At the r2SCAN+D3(BJ) level, ordered Al₀.₁₂₅In₀.₈₇₅Se in No. 8 shows an average distance from In to its 4 nearest neighbors of 2.674 Å and an average distance from Al to its 4 nearest neighbors of 2.518 Å.